{"compound": "Sc3Au5", "space_group": "P4/mmm", "method": "r2SCAN", "interband imaginary permittivity ε″ at 3 eV": 11, "interband imaginary permittivity ε″ at 5 eV": 11}